compound  space group  case  functional  surface formation energy [J m-2]
NaNiP (001) surface  P4/nmm, #129  NM calculation  r²SCAN+rVV10  0.42